Calculated properties

At the r²SCAN level, YPt₄Ag [F4̄3m, No. 216] shows a formation energy of -0.80 eV atom⁻¹.